Hf$_6$MnAs$_2$ (P$\bar{6}$2m) | r2SCAN | formation energy per atom -0.62 eV/atom
tungsten diiodide dioxide (WO$_2$I$_2$) (P4/mmm) | HSE06 | theoretical bandgap energy 0.00 eV
PbPtF$_6$ (R$\bar{3}$m), valence-band holes | r2SCAN + spin-orbit coupling | 300 K Seebeck coefficient when doped to 1e+18 carriers per cubic centimeter 750 uV/K | 300 K Seebeck coefficient when doped to 1e+19 carriers per cubic centimeter 552 uV/K | 300 K Seebeck coefficient when doped to 1e+20 carriers per cubic centimeter 354 uV/K | 300 K Seebeck coefficient when doped to 1e+21 carriers per cubic centimeter 157 uV/K
KPbCrCl$_6$ (P312) | r2SCAN+U+rVV10 | convex hull distance ΔE$_{hull}$ 58 meV atom⁻¹ | D$_{calc}$ 3.24 g/cc | DFT+SOC formation energy -1.520 eV/atom